formula; space group; theory; total magnetic moment [μB/formula unit]
tetragonal Cu6NbWTe8; P-4m2; r2SCAN+rVV10; 0.92
triclinic CaB4O6F2; P-1; r2SCAN+rVV10; 0.00
orthorhombic MnNiP; Pnma; r2SCAN meta-GGA; 0.00
Tl2S; P63/mmc; HSE06+D3; 0.00
rhombohedral Ag2PaSbO6; R3; r2SCAN meta-GGA; 0.00
L10 NiFe; -; WC; 3.20
tetragonal ZrTaCN; P4/mmm; r2SCAN meta-GGA; 0.00
NiPtO3; R-3; DFT (PBEsol); 0.00